Simulation summary

[r2SCAN+U] YCu3Cr4O12 [Im-3]: shear modulus = 114 GPa, Young's modulus = 293 GPa
[DFT-r2SCAN] Y2Ru5GeB2 [P4/mbm]: interband ε2 (0.5 eV) = 71, interband ε2 (0.75 eV) = 46, interband ε2 (1 eV) = 26, interband ε2 (1.25 eV) = 20, interband ε2 (1.5 eV) = 18, interband ε2 (2 eV) = 13
[DFT-r2SCAN] Rh4IrZn [Pmmm]: absorption of a small sphere in water (400 to 700 nm) = 8.0 μm²/μm³, absorption of a small sphere in water (700 to 1350 nm) = 1.7 μm²/μm³
[r2SCAN+rVV10] copper(100)/single-layer molybdenum disulfide junction: unrelaxed work of separation = 1.09 J/m², spacing = 2.24 Å, work function of the contact = 4.68 eV, change of vacuum level on adding the sheet = 0.109 eV
[DFT-r2SCAN] CaSn [Cmcm]: permittivity at 633 nm (ε1) = 4.2, permittivity at 633 nm (ε2) = 23
[r2SCAN + SOC] ordered MoSe1.5S0.5 [P3m1] (remark: The undoped crystal's own electrons and holes change the coefficient by 10 μV/K or more up to 10¹⁹ per cm³ at 900 K, and the second set's often at heavier doping and lower temperature too. Those values hang on the gap, and on giving electrons and holes the same relaxation time. r2SCAN usually makes a gap too narrow. HSE06 gives these bands a gap of 1.19 eV): undoped conductivity over relaxation time (a, 600 K) = 0.0028 ×10¹⁸ per Ω m s, undoped conductivity over relaxation time (a, 900 K) = 0.074 ×10¹⁸ per Ω m s, undoped conductivity over relaxation time (c, 600 K) = 0.00067 ×10¹⁸ per Ω m s, undoped conductivity over relaxation time (c, 900 K) = 0.020 ×10¹⁸ per Ω m s
[DFT-r2SCAN] Ca5Pd2Au [I4/mcm], (1 0 1) surface, half a plane of Ca termination above Ca and Pd: outer atoms move out from slab middle (Ca) = 0.01 Å
[DFT-r2SCAN] InTi4N3 [P63/mmc], (10-10) surface (remark: on (10−10), with the saddle 0.03 eV below the gas): barrier to splitting gaseous NH3 in r2SCAN = 0.00 eV